Simulation summary

Compound & Space group & System & Functional & Remark & Result \\
\hline
tetragonal Ti5Se4 & I4/m & (101) slab, 12.9 Å slab & hybrid DFT (HSE06) & - & work function 3.41 eV \\
orthorhombic V4GdEu3O16 & C222 & 151Eu Mössbauer spectrum & DFT (r2SCAN) & - & ⟨δ⟩ relative to EuF3 1.6 mm/s \\
Mo2TiSi3 & Amm2 & +1.5% uniaxial strain along [010] & hybrid DFT (HSE06) & - & lowest zone-center optical phonon frequency (negative if imaginary) 121.0 cm⁻¹ \\
rhombohedral Ag3SF & R3 & - & DFT (PBEsol) & doubtful & relative permittivity ε_r (electronic contribution, averaged over directions) 8.211; mean long-wavelength refractive index 2.865 \\
tetragonal In4CuAg3Te8 & P-4 & holes & HSE06 + spin-orbit coupling & - & thermopower at 300 K for a doping level of 1e+18 cm⁻³ 450 μV K⁻¹; thermopower at 300 K for a doping level of 1e+19 cm⁻³ 256 μV K⁻¹; thermopower at 300 K for a doping level of 1e+20 cm⁻³ 94 μV K⁻¹; thermopower at 300 K for a doping level of 1e+21 cm⁻³ 29 μV K⁻¹ \\
monoclinic CaSrRb2AsP & Pm & uniaxial strain ∥ [100]: +3% & TM & doubtful & directionally averaged hole effective mass (harmonic mean) 1.179 m₀ \\
tetragonal Sn2AlLa9 & P4/mmm & - & DFT (PBEsol) & - & N(E) within ~0.4 eV of E_F 1.174 states/eV per atom \\
Bi4Ru2O11 & P-1 & - & DFT (r2SCAN) & - & m_e* 0.62 m₀ \\
monoclinic C11H9BrO4 & P2_1 & - & r2SCAN+rVV10 shifted to the HSE06 gap & - & refractive index at 589 nm in a direction 20° from the a axis 1.66; RI at 589 nm (along b) 1.87; n(589 nm) at 26° from c 2.56 \\
tetragonal Rb2Fr2OAt2 & I4/mmm & - & r2SCAN+rVV10 & - & average volume per atom 44.8 Å3/atom \\
hexagonal WS2 & P-6m2 & H_i & r2SCAN+rVV10 with HSE06 band edges & - & donor level (0/+) above E_v 1.08 eV; donor ionization energy (0/+) 0.61 eV; acceptor ionization energy (-/0) 1.44 eV; acceptor level (-/0) below E_c 0.24 eV \\
tetragonal CoHfGe2 & P4/nmm & (110) in-plane biaxial strain of +4.5%, no out-of-plane cell relaxation & DFT (r2SCAN) & - & mean nearest-neighbour (NN) spacing 2.560 Å; shortest Ge–neighbor distance in the first coordination shell 2.372 Å; distance from germanium to the furthest atom in its first coordination sphere 2.970 Å \\